Calculated properties

## SrBe2Si2 (space group I4/mmm)
PBE results
net moment: 0.00 μB/formula unit

## Mn$_3$FeB$_4$ (space group Pm)
r2SCAN results
magnetic moment per formula unit: 8.23 μB

## TiFeCo$_4$ (space group F-43m)
r2SCAN-L results
remark: doubtful
total magnetic moment: 7.66 μB/formula unit

## EuZn$_2$Ge$_2$ (space group I4/mmm)
PBEsol results
total magnetic moment: 6.94 μB per formula unit